{"compound": "CsBiCl6", "space_group": "R-3m", "method": "DFT-PBEsol", "cell volume (hexagonal axes) [Å³]": 813.8, "number of formula units Z": 3, "volume per atom [Å³]": 33.91}